When WPt2 (I4/mmm, tetragonal) is calculated with r²SCAN-L, the DOS within ~0.2 eV of EF is 0.596 states/eV per atom.